Simulation summary

Al [Fm-3m], at 12 GPa by rSCAN → DOS near EF (about ±0.2 eV) 0.316 states/eV per atom, average electron speed at the Fermi level 15.58 10⁵ m/s